Simulation summary

Formula; Symmetry; Functional; Result
PdBr2; Pa-3; r2SCAN; "volume of the conventional unit cell (Z = 4) 272.5 Å³; volume per atom 22.71 Å³"
intermetallic DyCoAl2; No. 63; PBEsol; "volume of the unit cell 270.3 Å³; number of formula units Z 4; volume per atom 16.89 Å³"